First-principles data

compound  symmetry  system  theory  result
Ra₃Rb₂Br₈  #12  -  r2SCAN+rVV10  volume 49.0 Å³/atom
AlBeCdAgS₄  #7  (010) face  r2SCAN+rVV10  surface energy 0.45 J/m2